r2SCAN+SOC predicts that conduction electrons in half-Heusler ThPtSn (remark: The undoped crystal's own electrons and holes change the coefficient by 10 μV/K or more up to 10¹⁸ per cm³ at 600 K and up to 10¹⁹ at 900 K, and the second set's often at heavier doping and lower temperature too. Those values hang on the gap, and on giving electrons and holes the same relaxation time. HSE06 gives these bands a gap of 0.95 eV) has a Seebeck coefficient at 300 K and a carrier concentration of 1e+18 cm⁻³ of -566 uV/K, a Seebeck coefficient at 300 K and a carrier concentration of 1e+19 cm⁻³ of -369 uV/K, a Seebeck coefficient at 300 K and a carrier concentration of 1e+20 cm⁻³ of -186 uV/K and a Seebeck coefficient at 300 K and a carrier concentration of 1e+21 cm⁻³ of -79 uV/K. HSE06+SOC predicts that p-type transport in orthorhombic Ba(BF₄)F [Pmn2₁, orthorhombic] (remark: The holes are so heavy that they may hop rather than move in bands, which the calculation assumes) has a Seebeck coefficient at 300 K and a carrier concentration of 1e+18 cm⁻³ of 846 uV/K, a Seebeck coefficient at 300 K and a carrier concentration of 1e+19 cm⁻³ of 648 uV/K, a Seebeck coefficient at 300 K and a carrier concentration of 1e+20 cm⁻³ of 449 uV/K and a Seebeck coefficient at 300 K and a carrier concentration of 1e+21 cm⁻³ of 248 uV/K. HSE06+SOC gives conduction electrons in monoclinic Pb₂CdO₂Cl₂ [C2/m, monoclinic] a Seebeck coefficient at 300 K and a carrier concentration of 1e+18 cm⁻³ of -479 uV/K, a Seebeck coefficient at 300 K and a carrier concentration of 1e+19 cm⁻³ of -284 uV/K, a Seebeck coefficient at 300 K and a carrier concentration of 1e+20 cm⁻³ of -112 uV/K and a Seebeck coefficient at 300 K and a carrier concentration of 1e+21 cm⁻³ of -21 uV/K. r2SCAN+SOC gives p-type transport in monoclinic K₃VO₃S [P2₁/m, monoclinic] (remark: The holes are so heavy that they may hop rather than move in bands, which the calculation assumes) a Seebeck coefficient at 300 K and a carrier concentration of 1e+18 cm⁻³ of 764 uV/K, a Seebeck coefficient at 300 K and a carrier concentration of 1e+19 cm⁻³ of 565 uV/K, a Seebeck coefficient at 300 K and a carrier concentration of 1e+20 cm⁻³ of 366 uV/K and a Seebeck coefficient at 300 K and a carrier concentration of 1e+21 cm⁻³ of 165 uV/K. r2SCAN+SOC predicts that p-type transport in monoclinic BaAl₄O₇ [C2/c, monoclinic] has a Seebeck coefficient at 300 K and a carrier concentration of 1e+18 cm⁻³ of 683 uV/K, a Seebeck coefficient at 300 K and a carrier concentration of 1e+19 cm⁻³ of 484 uV/K, a Seebeck coefficient at 300 K and a carrier concentration of 1e+20 cm⁻³ of 284 uV/K and a Seebeck coefficient at 300 K and a carrier concentration of 1e+21 cm⁻³ of 67 uV/K. HSE06+SOC predicts that conduction electrons in orthorhombic AgGaTeSe [I2₁2₁2₁, orthorhombic] has a Seebeck coefficient at 300 K and a carrier concentration of 1e+18 cm⁻³ of -217 uV/K, a Seebeck coefficient at 300 K and a carrier concentration of 1e+19 cm⁻³ of -74 uV/K and a Seebeck coefficient at 300 K and a carrier concentration of 1e+20 cm⁻³ of -21 uV/K. HSE06 predicts that p-type transport in rhombohedral TlSmS₂ [R-3m, rhombohedral] has a Seebeck coefficient at 300 K and a carrier concentration of 1e+18 cm⁻³ of 358 uV/K, a Seebeck coefficient at 300 K and a carrier concentration of 1e+19 cm⁻³ of 173 uV/K and a Seebeck coefficient at 300 K and a carrier concentration of 1e+20 cm⁻³ of 51 uV/K. HSE06+SOC predicts that p-type transport in triclinic BaIn(BF₄)F₂ [P1, triclinic] has a Seebeck coefficient at 300 K and a carrier concentration of 1e+18 cm⁻³ of 706 uV/K, a Seebeck coefficient at 300 K and a carrier concentration of 1e+19 cm⁻³ of 508 uV/K, a Seebeck coefficient at 300 K and a carrier concentration of 1e+20 cm⁻³ of 310 uV/K and a Seebeck coefficient at 300 K and a carrier concentration of 1e+21 cm⁻³ of 120 uV/K.